Calculated properties

Q: What does vdW-DF3-opt2 give for monoclinic PbHgBr₂I₂ [C2/m]?
A: The lowest optical phonon frequency at Γ (imaginary shown as negative) is 21.53 cm^-1.

Q: What does PBEsol give for hexagonal SrMg₂Ag₃ intermetallic [P6/mmm]?
A: The ρλ product along [001] is 7.955 10⁻¹⁶ Ω m².

Q: What does r²SCAN give for orthorhombic LaZn₅ intermetallic [Cmmm]?
A: The unscreened plasma frequency is 4.89 eV, the √⟨v_F²⟩ is 6.67 ×10⁵ m/s, the resistivity–mean free path product (ρλ) is 14.7 ×10⁻¹⁶ Ω m², the smallest intraband plasma frequency is 4.54 eV, the maximum plasma energy ħω_p is 5.47 eV and the electrical resistivity times electron mean free path (ρ·λ) for transport along the best axis is 12.3 ×10⁻¹⁶ Ω m².

Q: What does r²SCAN+rVV10 give for Al₂Ge₂O₇ (100)/SrCaSi (001)?
A: The work per unit area to separate the interface into two free surfaces is 2.07 J/m², the closest atomic contact across the interface is 2.21 Å and the interface dipole potential step ΔV is 1.63 eV.

Q: What does r²SCAN+U give for cubic strontium chromium titanium oxide SrCr₃Ti₄O₁₂ [Im3̄]?
A: The average Bader volume of Sr is 13.9 Å³, the average Bader volume of Cr is 10.4 Å³, the average Bader volume of Ti is 6.8 Å³ and the average Bader volume of O is 11.6 Å³.

Task: estimate the r²SCAN result for tetragonal Rh₄PdIn₅ intermetallic [P4/mmm].
Answer: resistivity–mean free path product along the worst axis 16.6 ×10⁻¹⁶ Ω m²

Task: estimate the r²SCAN+rVV10 result for hexagonal Ba₅Bi₃ intermetallic [P6₃/mcm].
Answer: average net Bader charge per Ba atom 1.16 e and average net Bader charge per Bi atom -1.84 e

Task: estimate the r²SCAN+rVV10 shifted to the HSE06 gap result for triclinic C₁₆H₁₆F₃NO₄ [P1̄].
Answer: direct optical absorption onset E_onset at 1 μm⁻¹ 3.62 eV, calculated absorption onset energy minus bandgap 0.02 eV, direct optical absorption onset E_onset at 10 μm⁻¹ 4.50 eV, direct contribution to the absorption coefficient at 589 nm 0.00 per μm and ideal solar cell efficiency for a 0.5 μm thick absorber with direct absorption only 0.7 %

Q: What does SOGGA give for trigonal Sc₂CuGa₃ intermetallic [P3m1] (on the lattice of Sc2AuGa3)?
A: The density of states N(E) averaged over approximately EF ± 0.2 eV is 0.301 states/eV per atom.

Task: estimate the r²SCAN+U result for trigonal barium manganese titanium oxide Ba₃MnTi₂O₉ [P3̄m1].
Answer: formation energy -3.08 eV atom⁻¹

Q: What does r²SCAN give for TiCu6Zn [C2/m]?
A: The unscreened plasma frequency is 3.98 eV, the √⟨v_F²⟩ is 4.64 ×10⁵ m/s, the resistivity–mean free path product (ρλ) is 15.6 ×10⁻¹⁶ Ω m², the smallest intraband plasma frequency is 2.86 eV, the maximum plasma energy ħω_p is 4.93 eV and the electrical resistivity times electron mean free path (ρ·λ) for transport along the best axis is 9.77 ×10⁻¹⁶ Ω m².

Q: What does r²SCAN give for tetragonal Ba₃CaAg₄ intermetallic [P4/mmm]?
A: The unscreened Drude ħω_p is 4.02 eV, the fraction of incident sunlight absorbed by an opaque specimen is 45 %, the visible light transmission (VLT) through a 10 nm film is 39 %, the width of the photon-energy range with hyperbolic dispersion is 0.00 eV and the average interband contribution to Im(ε) in the 800–2500 nm range is 10.

Task: estimate the r²SCAN result for monoclinic La₂CuSn₃ intermetallic [Cm].
Answer: resistivity–mean free path product along the worst axis 42.2 ×10⁻¹⁶ Ω m² and transport spin polarisation 8 %

Q: What does r²SCAN+rVV10 with HSE06 band edges give for monolayer PdSe₂/V (110) (remark: the sheet didn't stay whole; this method failed a lab check: a barrier's change between two contacts, against spectra)?
A: The Schottky barrier Φn is 1.105 eV and the Schottky barrier Φp is 1.14 eV.

Q: What does r²SCAN+rVV10 give for cubic CdSe (110)/Sr₂SnS₄ (100)?
A: The work per unit area to separate the interface into two free surfaces is 0.70 J/m², the closest atomic contact across the interface is 2.61 Å and the interface dipole potential step ΔV is 1.42 eV.

Q: What does r²SCAN give for BaSrPtAg [F-43m]?
A: The closest Ba–Ag contact distance is 3.33 Å, the closest Ba–Pt contact distance is 3.33 Å and the closest Sr–Pt contact distance is 3.33 Å.

Task: estimate the r²SCAN+U result for CdMnO2Cl [P21/m].
Answer: Vzz(Cd) -8.70 ×10²¹ V/m², EFG asymmetry parameter η at the Cd site 0.64, Vzz(Mn) 5.83 ×10²¹ V/m², EFG asymmetry parameter η at the Mn site 0.49, size of the Mn NMR quadrupolar coupling CQ 46.5 MHz and highest Mn NQR frequency 13.4 MHz

Q: What does r²SCAN give for rhombohedral thallium scandium indium oxide Tl₂ScInO₆ [R3]?
A: The electron eff. mass (ab plane) is 0.26 m_0 and the electron effective mass along c is 0.30 m_0.

Q: What does r²SCAN give for trigonal Y₂O₂S?
A: The average Bader volume of Y is 13.0 Å³, the average Bader volume of O is 14.5 Å³ and the average Bader volume of S is 27.1 Å³.

Task: estimate the r²SCAN+U+rVV10 result for triclinic nickel tin oxide Ni₃SnO₅ [P1̄].
Answer: energy above the convex hull of competing phases 38 meV/atom

Task: estimate the r²SCAN result for cubic BaAu₄Bi intermetallic [F4̄3m].
Answer: formation energy -0.40 eV atom⁻¹

Q: What does r²SCAN give for monoclinic Pb₃Ge₅Se₂Te₆ [Cm] (remark: doubtful: it includes the strain energy of another functional's geometry)?
A: The formation energy is -0.20 eV atom⁻¹.

Q: What does r²SCAN give for CaAgO2 [Cmme]?
A: The Vzz(Ag) is -6.12 ×10²¹ V/m², the EFG asymmetry parameter η at the Ag site is 0.06, the Vzz(Ca) is -3.08 ×10²¹ V/m², the EFG asymmetry parameter η at the Ca site is 0.38, the size of the Ca NMR quadrupolar coupling CQ is 3.04 MHz and the highest Ca NQR frequency is 0.642 MHz.

Task: estimate the r²SCAN + spin-orbit coupling result for positive charge carriers (holes) in trigonal magnesium copper zinc phosphide Mg₃Cu₂Zn₂P₄ [P3̄m1] (remark: The undoped crystal's own electrons and holes change the coefficient by 10 μV/K or more up to 10²⁰ per cm³ at 300 K, up to 10²⁰ at 600 K and up to 10²⁰ at 900 K, and the second set's often at heavier doping and lower temperature too. Those values, of which some even have their sign reversed, hang on the overlap, and on giving electrons and holes the same relaxation time. r2SCAN can close a real gap. HSE06 gives these bands a gap of 0.13 eV).
Answer: maximum PF/τ at 300 K 3.7 ×10¹⁰ W/(m K² s), maximum PF/τ at 600 K 12 ×10¹⁰ W/(m K² s) and maximum PF/τ at 900 K 22 ×10¹⁰ W/(m K² s)